| Formula | Space group | Case | Functional | Result |
|---|---|---|---|---|
| Na2 Ni1 O3 | Fddd | - | r2SCAN+U | calculated band gap 1.50 eV |
| RbIn2UBr6 | R3 | - | r2SCAN+U | mean Bader basin volume (Rb) 29.1 Å³; mean Bader basin volume (In) 34.0 Å³; mean Bader basin volume (U) 23.4 Å³; mean Bader basin volume (Br) 43.6 Å³ |
| MnNi9Ga2 | P4/mmm | - | r2SCAN meta-GGA | plasma frequency 4.35 eV; rms Fermi velocity 3.77 ×10⁵ m/s; resistivity times mean free path 11.4 ×10⁻¹⁶ Ω m²; lowest plasma frequency 4.05 eV; highest plasma frequency 4.50 eV; resistivity times mean free path along best axis 10.7 ×10⁻¹⁶ Ω m² |
| Ac1 F8 Li2 U1 | I-4 | - | r2SCAN+U | site moments (U) 2.53 μB |
| Cl7 Pa1 Rb2 | C2/c | - | r2SCAN+rVV10 | energy above hull 13 meV/atom; cohesive energy 4.04 eV/atom; density 3.78 g/cm³; formation energy with spin-orbit coupling -2.277 eV/atom |
| Co1 Pd2 | Cmcm | spins up-down-up-down | HSE06 hybrid DFT | density of states within about 0.4 eV of the Fermi level 0.293 states/eV per atom; largest spin moment on one atom 2.557 μB |
| In3 Rh2 Zr3 | P-62m | - | r2SCAN meta-GGA | states at the Fermi level per eV per atom of its element (Zr 4d) 0.48; states at the Fermi level per eV per atom of its element (Rh 4d) 0.27; states at the Fermi level per eV per atom of its element (In 5s) 0.019; states at the Fermi level per eV per atom of its element (In 5p) 0.21 |
| Ag1 Ga2 Pt9 | P4/mmm | - | r2SCAN meta-GGA | volume 15.2 Å³ per atom |
| Be1 Cd1 Te4 Zn2 | Cm | - | GGA-PBEsol | lowest optical phonon at the zone centre (negative if imaginary) 36.57 cm⁻¹; mean electronic relative permittivity 8.644; long-wavelength refractive index (mean over directions) 2.940 |
| Na3AgS2 | Ibam | holes | r2SCAN+SOC | Seebeck coefficient at 600 K (doping 1e+18 per cm³) 741 μV/K; Seebeck coefficient at 600 K (doping 1e+19 per cm³) 543 μV/K; Seebeck coefficient at 600 K (doping 1e+20 per cm³) 346 μV/K; Seebeck coefficient at 600 K (doping 1e+21 per cm³) 162 μV/K |
| Cd1 Mg1 Se3 Te1 Zn2 | Pm | - | PET-OMat-S+D3(BJ) (machine-learned potential) | transverse speed of sound in a polycrystal 1.909 km/s; elastic Debye temperature 214.3 K |
| C8H2Mn2O6 | R-3 | - | r2SCAN+rVV10 | bulk modulus 23 GPa |